DFT results

## CsRbAuCl (space group R3m)
r²SCAN with spin–orbit coupling results
spin splitting of the valence band: 28 meV
conduction-band spin splitting Δ_c: 0.00 meV

## TiV2Sb (space group P42/mmc)
SevenNet-0 (machine-learned potential) results
lowest q = 0 optical phonon frequency ν_opt (minus sign if imaginary): 96.82 cm⁻¹

## NbIr (space group P4/mmm), Ti substituting for Nb, 1 in 16
GGA-PBEsol results
electronic density of states near the Fermi level (within about 0.4 eV): 0.847 states/eV per atom

## C9H4Cl6O4 (space group P21)
r²SCAN+rVV10 results
mean Bader atomic volume of carbon: 6.4 Å³
mean Bader atomic volume of hydrogen: 3.3 Å³
mean Bader atomic volume of oxygen: 16.6 Å³
mean Bader atomic volume of chlorine: 29.4 Å³

## B4 ZnO, (10-10) biaxial strain, ε = -2%
HSE results
c: 5.118 angstrom
mass per unit volume: 5.767 g/cm^3
⟨d_NN⟩: 1.967 angstrom
shortest Zn–neighbor distance in the first coordination shell: 1.967 angstrom
first-shell Zn bond distance (max.): 1.976 angstrom
strain component in the direction normal to (10-10): 2.157 %
observed: unstrained ZnO (wurtzite, P63mc): a = 3.25, c = 5.206 Å (powder, biosynthesised at pH 12, crystallite size about 15 nm, X-ray diffraction); unstrained ZnO (zincite, P63mc): density = 5.68 g/cm³ (specific gravity)

## Rb3Ho2SbTe6 (space group C2/m)
r²SCAN+rVV10 results
remark: 4f levels left out
computed E_g^dir: 2.26 eV

## K3EuV2O8 (space group P21/m)
r²SCAN results
mean Bader charge on potassium atoms: 0.86 e
mean Bader charge on europium atoms: 2.17 e
mean Bader charge on vanadium atoms: 2.22 e
mean Bader charge on oxygen atoms: -1.15 e

## ZnGa2SiAs4 (space group I-42m), Zn-on-Ga antisite (Zn_Ga)
HSE results
acceptor ionization energy (0/−): 0.02 eV
E_CBM - E(0/−): 1.66 eV

## LaMnSe3 (space group P21/c)
r²SCAN+rVV10 results
modulus of rigidity: 20.3 GPa
Young's modulus (Y): 53.3 GPa
Poisson's ratio ν: 0.31
mass per unit volume: 5.40 g/cm^3
bulk modulus −V(∂P/∂V): 43.9 GPa
Ranganathan–Ostoja-Starzewski anisotropy index: 0.98

## ErSF (space group P4/nmm), (100) slab, 5.6 Å slab
GGA-PBEsol results
remark: not the ground state; doubtful
electron work function: 5.61 eV

## ordered SrPd2In0.5Ga1.5 (space group P-4m2)
r²SCAN results
ρ × λ (worst axis): 25.7 ×10⁻¹⁶ Ω m²

## C10H16Cl2N2O4 (space group P21/c)
r²SCAN with spin–orbit coupling results
spin splitting of the valence band: 0.00 meV
valence-band spin-splitting coefficient α: 0.00 eV Å
conduction-band spin splitting Δ_c: 0.00 meV
spin-splitting coefficient α for conduction electrons: 0.00 eV Å